Al2CuIr (Cmme, no. 67) was studied in DFT-r2SCAN, where its mean atomic volume equals 13 Å³ per atom.
BS4SbSn (P21, no. 4) was studied in r²SCAN+rVV10, where its ΔEf equals -0.5 eV per atom.
Within DFT-r2SCAN, FSn3Sr5 (I4/mcm, no. 140) is found to have an incompressibility of 34 GPa.
Within DFT-HSE06, a tellurium dopant on an aluminum site (TeAl) in O60Al40 glass (arithmetic mean over sites) (remark: this method missed its lab check; a learned potential made the glass) is found to have a vertical charge transition level above the VBM, charge +3 to +2 of 3.22 eV, a vertical CTL (+3 → +2) depth from the CBM of 2.24 eV, a vertical charge transition level above the VBM, charge +2 to +1 of 2.14 eV, a vertical CTL (+2 → +1) depth from the CBM of 3.32 eV, a vertical charge transition level above the VBM, charge 0 to +1 of 1.58 eV and a vertical CTL (0 → +1) depth from the CBM of 3.88 eV.
C16H20N10O8Zn (P-1) was studied in r²SCAN+rVV10, where its dNN(O–H) equals 0.98 angstrom, its dNN(C–H) equals 1.08 angstrom, its dNN(C–O) equals 1.24 angstrom, its shortest N–N bond length equals 1.31 angstrom, its dNN(C–N) equals 1.33 angstrom and its shortest C–C bond length equals 1.39 angstrom.
Within r²SCAN+rVV10, KB6 (Pm-3m) is found to have a ΔEf of -0.1 eV per atom.
FeTaTe2 (Cm, no. 8) was studied in r²SCAN+rVV10, where its energy above the hull (EAH) equals 98 meV atom⁻¹, its cohesive energy Ec equals 4.79 eV per atom, its volumetric mass density equals 8.40 g/cc and its E_form (SOC) equals -0.214 eV per atom.
Sc4NTe3 (Cmmm) was studied in DFT-r2SCAN, where its plasma energy equals 2.11 eV, its root-mean-square Fermi velocity equals 2.45 ×10⁵ m/s, its interconnect figure of merit ρλ equals 29.7 ×10⁻¹⁶ Ω m², its lowest Drude plasma frequency equals 1.64 eV, its ωp,max equals 2.82 eV and its ρ × λ (best axis) equals 17.9 ×10⁻¹⁶ Ω m².